{"formula": "RhPt2Cu8", "sg": "C2/m", "xc": "DFT (r2SCAN)", "⟨ε2^inter⟩ (800–2500 nm)": 49}
{"formula": "Zr2RhB6", "sg": "Pbam", "xc": "DFT (r2SCAN)", "⟨ε2^inter⟩ (800–2500 nm)": 41}
{"formula": "Sr2Cu3GaSn4", "sg": "P-4m2", "xc": "DFT (r2SCAN)", "⟨ε2^inter⟩ (800–2500 nm)": 20}
{"formula": "Ti2NiRu", "sg": "P4/mmm", "xc": "DFT (r2SCAN)", "⟨ε2^inter⟩ (800–2500 nm)": 39}